formula  space group  theory  conventional cell volume (16 atoms) [Å³]
C4 Mg3 Ni1  #71  DFT (PBEsol)  168.1